Simulation summary

We ran DFT-LDA on C15 V$_{2}$Ta in Fd-3m and found that its volume of the conventional unit cell is 342.6 Å³, its number of formula units Z is 8 and its volume per atom is 14.27 Å³.